Simulation summary

According to GFN1-xTB (tight binding), Ag4LiCl5 (P-1, No. 2) has a unit cell volume of 195.9 Å³ and a number of atoms in the cell of 10.
According to r2SCAN, C11b PdTi2 has a unit cell volume of 95.80 Å³ and a number of atoms in the cell of 6.
According to HSE06, PbWO4 (lead(II) tungstate) (P2/c, No. 13) has a unit cell volume of 186.5 Å³ and a number of formula units Z of 2.
According to r2SCAN, Ga2Ir2OsMn7 (I-4m2, No. 119) has a unit cell volume of 333.6 Å³, a number of atoms in the cell of 24 and a volume per atom of 13.90 Å³.
At the SevenNet-0+D3(BJ) (machine-learned potential) level, Li8SiGeO8 (Amm2) shows a cell volume (36 atoms) of 332.4 Å³.
At the r2SCAN level, Mo2SiAs (P-6m2) shows a cell volume (Z = 1) of 61.84 Å³.
At the r²SCAN+rVV10 level, Mg2K3F7 (I4/mmm, No. 139) shows a unit-cell volume (Z = 2) of 326.9 Å³ and a volume per atom of 13.62 Å³.
At the r²SCAN+U level, Cr3F7 (Cmmm, No. 65) shows a volume of the unit cell of 275.8 Å³, a number of atoms in the cell of 20 and a volume per atom of 13.79 Å³.
At the PBEsol level, PbZnCu2Te4 (Fmm2, No. 42) shows a unit-cell volume of 922.2 Å³ and a number of atoms in the cell of 32.
At the r²SCAN+U level, pseudobrookite ferric titanate shows a volume of the conventional unit cell (32 atoms) of 366.7 Å³ and a volume per atom of 11.46 Å³.
According to r²SCAN+rVV10, SrTh2GeBiSb (P3m1, No. 156) has a unit-cell volume (6 atoms) of 196.9 Å³.
According to r²SCAN+D3(BJ), InGa5S6 (Cm) has a unit cell volume (24 atoms) of 533.6 Å³ and a volume per atom of 22.23 Å³.